Computed values

[GGA-PBEsol] Sc2HfZrN2O4 (C2): unit cell volume = 243.9 Å³, number of formula units Z = 2
[PET-OMat-S (machine-learned potential)] Ag2SnGeTe4 (Fmm2, orthorhombic): unit cell volume = 1081 Å³, number of formula units Z = 4
[rev-vdW-DF2] Zr3Se4Te2 (P-3m1, trigonal): unit cell volume (9 atoms) = 240.1 Å³
[r²SCAN] TiSi2N4 (P-3m1, trigonal): unit cell volume (7 atoms) = 73.01 Å³
[r2SCAN+U] Y2CoPdO6 (P2_1/c, monoclinic): unit cell volume = 228.4 Å³, number of atoms in the cell = 20, volume per atom = 11.42 Å³
[GGA-PBEsol] Nb2O5 (Pbam, orthorhombic): unit cell volume = 242.6 Å³, number of atoms in the cell = 14
[r²SCAN] BaCaMg (Imma): unit cell volume = 515.5 Å³, number of atoms in the cell = 12
[PET-MAD-S 1.6 (machine-learned potential)] Nb5Pb (Cmmm, orthorhombic): unit cell volume = 227.9 Å³, number of atoms in the cell = 12
[r2SCAN+rVV10] Tl3Mg2PaSe6 (C2/m): unit cell volume (Z = 2) = 640.8 Å³, volume per atom = 26.70 Å³
[r²SCAN] Y2Bi12PtRuO24 (P-1): unit cell volume (40 atoms) = 671.2 Å³
[GGA-PBEsol] AlZrNi2In (Cmmm, orthorhombic): unit cell volume (20 atoms) = 314.7 Å³
[r2SCAN+rVV10] CsSc5Hf2S12 (C2/m, monoclinic): unit cell volume = 1010 Å³, number of formula units Z = 2